We ran r2SCAN shifted to the HSE06 gap on YTaO4 (No. 36) and found that its refractive index n along [100] at λ = 589 nm is 2.09, its refractive index nb at 589 nm is 2.09 and its index of refraction along c at a wavelength of 589 nm is 2.06.

When Ba2TiS4 (No. 14) is calculated with r2SCAN+rVV10 shifted to the HSE06 gap, the refractive index for 589 nm light polarised at an angle of 23° to the a-axis is 2.43, the refractive index nb at 589 nm is 2.46 and the refractive index at 46° from [001] at a wavelength of 589 nm is 2.47.

We ran r2SCAN+rVV10 shifted to the HSE06 gap on CsTiSe3 (No. 2) and found that its n (λ = 589 nm, E at 13° to b) is 2.61, its refractive index at 9° from [001] at a wavelength of 589 nm is 3.27 and its refractive index for 589 nm light polarised at an angle of 20° to the a-axis is 4.70.

When K2TcBr2Cl4 (No. 12) is calculated with r2SCAN+rVV10 shifted to the HSE06 gap, the refractive index at 8° from [001] at a wavelength of 589 nm is 1.99, the refractive index nb at 589 nm is 1.99 and the n(589 nm) nearly ⊥ bc is 2.13.